formula & space group & theory & result \\
\hline
In1 Mg1 Pt2 & Pmm2 & PET-OMat-S (machine-learned potential) & unit-cell volume (Z = 1) 68.67 Å³; volume per atom 17.17 Å³ \\
Al1 Ga2 In1 N2 P2 & Pm & DFT-r2SCAN & unit-cell volume 131.0 Å³; number of formula units Z 1; volume per atom 16.38 Å³ \\
Bi2 Se1 Te2 & Cm & r2SCAN+D3(BJ) & unit-cell volume 663.5 Å³; number of atoms in the cell 20; volume per atom 33.18 Å³ \\
T2-MgAl2C2 & P-3m1 & HSEsol & unit-cell volume (Z = 1) 56.00 Å³ \\
Cr1 Mo1 O6 & P4/mbm & PET-OMat-S (machine-learned potential) & unit-cell volume (Z = 2) 209.6 Å³ \\
Cd1 Hg1 Te4 Zn2 & Pm & SevenNet-l3i5+D3(BJ) (machine-learned potential) & unit-cell volume 251.3 Å³; number of atoms in the cell 8 \\
C26H8I2F14N2O4 & P-1 & SevenNet-l3i5+D3(BJ) (machine-learned potential) & unit-cell volume (Z = 1) 668.2 Å³ \\
Ac1 Cu4 Nd3 O12 & Im-3 & DFT-r2SCAN & unit-cell volume (Z = 2) 454.8 Å³; volume per atom 11.37 Å³ \\
C14 WBe2 & P6_3/mmc & DFT-r2SCAN & unit-cell volume 124.7 Å³; number of atoms in the cell 12; volume per atom 10.39 Å³ \\
LuBiF6 & Pmn21 & DFT-r2SCAN & unit-cell volume 207.2 Å³; number of atoms in the cell 16; volume per atom 12.95 Å³ \\
Ag3 Al3 Sc1 Zr2 & Amm2 & PET-MAD-S 1.6 (machine-learned potential) & unit-cell volume (18 atoms) 335.8 Å³ \\
Ge1 Li2 Mn1 O4 & Pmn2_1 & DFT-r2SCAN & unit-cell volume 177.3 Å³; number of atoms in the cell 16 \\
BaSrO2 & R-3m & DFT-r2SCAN & unit-cell volume (hexagonal axes, 12 atoms) 230.0 Å³ \\
B1 Pd1 & P4/nmm & PET-OMAD-S (machine-learned potential) & unit-cell volume 43.64 Å³; number of formula units Z 2 \\
MgHgZn2S4 & I-42m & DFT-r2SCAN & unit-cell volume 348.0 Å³; number of formula units Z 2 \\
Ge4 Se4 Sn1 Te1 & R3m & DFT-PBEsol & unit-cell volume (hexagonal axes) 708.2 Å³; number of atoms in the cell 30 \\